{"compound": "CuMnYSb₂", "space_group": "I-4m2, #119", "method": "HSE06", "remark": "not the ground state", "total magnetic moment per atom [μB/atom]": 0.84}
{"compound": "InSn2Te", "space_group": "P-3m1", "method": "r²SCAN+rVV10", "total magnetic moment per atom [μB/atom]": 0.00}
{"compound": "AmMnSrRaO₆", "space_group": "F-43m, #216", "method": "r²SCAN+U", "total magnetic moment per atom [μB/atom]": 0.00}
{"compound": "Co₅USi₃", "space_group": "P4/mmm, #123", "system": "+2.25% (001) biaxial strain", "method": "PBEsol", "total magnetic moment per atom [μB/atom]": 0.63}
{"compound": "YTiP₂O₈", "space_group": "C2, #5", "method": "r²SCAN+U", "total magnetic moment per atom [μB/atom]": 0.08}
{"compound": "SrRuB", "space_group": "P4/nmm", "method": "r2SCAN", "total magnetic moment per atom [μB/atom]": 0.00}
{"compound": "VSn", "system": "(10-11) film, about 8 Å thick, with In for the outermost Sn", "method": "r2SCAN", "remark": "doubtful", "total magnetic moment per atom [μB/atom]": 0.06}
{"compound": "Zn2TiNbO6", "space_group": "R-3", "method": "r2SCAN", "total magnetic moment per atom [μB/atom]": 0.00}
{"compound": "Zn₂MgCuS₄", "space_group": "I-42m, #121", "method": "r2SCAN", "total magnetic moment per atom [μB/atom]": 0.10}
{"compound": "Ru₂YbGe₂", "space_group": "I4/mmm, #139", "method": "r2SCAN", "total magnetic moment per atom [μB/atom]": 0.00}
{"compound": "Cu₂Sc₇Te₂", "space_group": "Imm2, #44", "method": "r2SCAN", "total magnetic moment per atom [μB/atom]": 0.18}
{"compound": "Rb2CuBr3Cl", "space_group": "Amm2", "system": "on the lattice of Rb2AgBr3Cl", "method": "MS-B86bl", "total magnetic moment per atom [μB/atom]": 0.14}
{"compound": "InNiF6", "space_group": "R-3", "system": "-1.5% uniaxial strain along [0001]", "method": "r2SCAN", "total magnetic moment per atom [μB/atom]": 0.38}
{"compound": "Lu2HfO5", "space_group": "Cmcm", "method": "r2SCAN", "total magnetic moment per atom [μB/atom]": 0.00}
{"compound": "NiI₃", "space_group": "C2/m, #12", "method": "r²SCAN+U+rVV10", "total magnetic moment per atom [μB/atom]": 0.44}
{"compound": "ZnFeMnMo", "space_group": "F-43m, #216", "method": "r2SCAN", "remark": "doubtful", "total magnetic moment per atom [μB/atom]": 1.29}